Simulation summary

r²SCAN gives Ba$_{2}$SrAl$_{2}$N$_{4}$ (No. 14) a unit cell volume (Z = 8) of 1223 Å³ and a volume per atom of 16.99 Å³. HSE06 predicts that SrCa$_{2}$Ga$_{4}$ (No. 71) has a unit cell volume (Z = 2) of 373.0 Å³. vdW-DF3-opt2 gives AuSe (No. 12) a unit cell volume of 183.8 Å³ and a number of formula units Z of 4. PET-OMat-S (machine-learned potential) predicts that Fe$_{5}$B$_{2}$Si (No. 140) has a unit cell volume of 310.1 Å³, a number of formula units Z of 4 and a volume per atom of 9.690 Å³. HSE06 gives ordered Ge$_{0.4375}$Si$_{0.5625}$ (No. 1) a unit cell volume of 679.4 Å³, a number of atoms in the cell of 32 and a volume per atom of 21.23 Å³. PBEsol predicts that AlTi$_{2}$C (No. 65) has a unit cell volume of 110.3 Å³ and a number of formula units Z of 2. HSE06 gives KTl2AgH4 (Imm2) a unit cell volume of 316.0 Å³ and a number of atoms in the cell of 16. r²SCAN gives Mn$_{2}$ZrSn (No. 225) a unit cell volume (Z = 4) of 282.9 Å³.